DFT results

Compound & Symmetry & Functional & Electronic permittivity by r2SCAN \\
\hline
weberite-type Y3TaO7 & C222_1 & r²SCAN & 4.19 \\